First-principles data

r²SCAN+rVV10 with HSE06 band edges predicts that a Ga self-interstitial (Ga$_{i}$) in YGaS$_{3}$ (Ama2) (remark: further charges may be stable) has a zero-phonon line (ZPL) for electron capture at q = +3 of 1.95 eV, a lattice relaxation energy for electron capture by the +3 charge state of 0.85 eV, an average phonon energy ⟨ħω⟩ for electron trapping at a defect of charge +3 of 24 meV, a lower bound on the Huang–Rhys factor S for electron capture in charge state +3 of 36.2, a classical nonradiative multiphonon (NMP) barrier for electron capture in charge state +3 of 0.35 eV and a photoluminescence peak energy for radiative recombination of a conduction-band electron with the defect in charge state +3 of 1.10 eV.